Calculated properties

- (11-20) trigonal BaNbRhO6 surface in P312, 7.9 Å thick film: PBEsol+DMFT (remark: doubtful: differences from other cells or methods may come from unequal k-meshes, smearings or other settings) linear specific heat coefficient γ 25.803 mJ/(mol K²)
- tetragonal HfRh2Ni in P4/mmm: PBEsol+DMFT linear specific heat coefficient γ 13.176 mJ/(mol K²)
- ZnPt4Ni2Pd2 in Imm2, on the lattice of MgPt4Ni2Pd2: PBEsol+DMFT linear specific heat coefficient γ 43.812 mJ/(mol K²)
- HfTi2Au in P4/mmm: PBEsol+DMFT linear specific heat coefficient γ 11.600 mJ/(mol K²)
- (110) tetragonal CoPt4 surface in I4/m, 12.9 Å thick film: PBEsol+DMFT linear specific heat coefficient γ 72.20 mJ/(mol K²)
- monoclinic IrNiAg3Pt2 in Cm: PBEsol+DMFT linear specific heat coefficient γ 23.121 mJ/(mol K²)
- tetragonal Ti2CuPd5 in I4/mmm: PBEsol+DMFT linear specific heat coefficient γ 37.760 mJ/(mol K²)
- tetragonal MnPd3Al4 in P4/mmm: PBEsol+DMFT linear specific heat coefficient γ 34.744 mJ/(mol K²)
- cubic NbFe2Si in Fm-3m: PBEsol+DMFT linear specific heat coefficient γ 22.620 mJ/(mol K²)
- Sc4IrNi2Zn in R-3m: PBEsol+DMFT linear specific heat coefficient γ 13.792 mJ/(mol K²)
- (10-10) hexagonal FeGa2Al6 surface in P-62m, 12.1 Å thick film: PBEsol+DMFT linear specific heat coefficient γ 19.602 mJ/(mol K²)
- orthorhombic IrRh2Co2Pt3 in Fmmm: PBEsol+DMFT linear specific heat coefficient γ 75.000 mJ/(mol K²)
- Co (cobalt), (0001)-oriented film, approximately 10 Å thick, with Fe on the outermost Co sites: PBEsol+DMFT linear specific heat coefficient γ 19.24 mJ/(mol K²)
- TiVS2Se2 in P-3m1: PBEsol+DMFT linear specific heat coefficient γ 16.230 mJ/(mol K²)
- tetragonal Pt3Ni2Cd in P4/mmm: PBEsol+DMFT linear specific heat coefficient γ 46.218 mJ/(mol K²)
- tetragonal SrRu2Si2 in I4/mmm: PBEsol+DMFT linear specific heat coefficient γ 5.030 mJ/(mol K²)
- monoclinic Co4Ni3Cu in P2/m, using the Co4Ni3Ag cell parameters: PBEsol+DMFT linear specific heat coefficient γ 197.12 mJ/(mol K²)
- tetragonal Hf4Ru5Zn in P4/mmm, at 10 gigapascals: PBEsol+DMFT linear specific heat coefficient γ 9.22 mJ/(mol K²)
- tetragonal Ti3RhMn2 in P4/mmm: PBEsol+DMFT linear specific heat coefficient γ 16.446 mJ/(mol K²)
- tetragonal Ta4CrW3N4 in I4mm, +3% biaxial strain parallel to (001), zero out-of-plane strain: PBEsol+DMFT (remark: doubtful: the k-mesh, or the interpolation on it, may be too coarse) linear specific heat coefficient γ 8.81 mJ/(mol K²)
- cubic CrCo3 in Pm-3m: PBEsol+DMFT linear specific heat coefficient γ 20.752 mJ/(mol K²)
- orthorhombic NbAuLi in Cmme: PBEsol+DMFT linear specific heat coefficient γ 4.005 mJ/(mol K²)
- tetragonal TiW4 in I4/m: PBEsol+DMFT linear specific heat coefficient γ 6.945 mJ/(mol K²)
- orthorhombic W4RuIr3 in Fmm2: PBEsol+DMFT linear specific heat coefficient γ 14.624 mJ/(mol K²)